DFT results

We ran r2SCAN+rVV10 on Cd1 Hg1 S1 Se1 (R3m) (remark: may be too low, without LO-TO splitting) and found that its highest phonon frequency is 280 cm-1.